Task: estimate the DFT-r2SCAN result for amorphous Co80B20 (remark: a learned potential made the glass; this method failed its lab check).
Answer: phonon thermal conductivity at 300 K 0.94 W/(m K)

Task: estimate the DFT-r2SCAN result for amorphous Fe68Co19B13 (remark: a learned potential made the glass; some cells are partly ordered; this method failed its lab check).
Answer: phonon thermal conductivity at 300 K 0.94 W/(m K)

Task: estimate the DFT-r2SCAN result for amorphous Fe56B24Ti20 (remark: a learned potential made the glass; this method failed its lab check).
Answer: phonon thermal conductivity at 300 K 0.86 W/(m K)

Task: estimate the DFT-r2SCAN result for Co0.65B0.35 glass (remark: a learned potential made the glass; this method failed its lab check).
Answer: phonon thermal conductivity at 300 K 0.90 W/(m K)

Task: estimate the DFT-r2SCAN result for amorphous Ta76Co13W11 (remark: a learned potential made the glass; this method failed its lab check).
Answer: phonon thermal conductivity at 300 K 0.55 W/(m K)

Q: What does DFT-r2SCAN give for Fe0.63Pt0.15Si0.12B0.1 glass (remark: a learned potential made the glass; this method failed its lab check)?
A: The phonon thermal conductivity at 300 K is 0.59 W/(m K).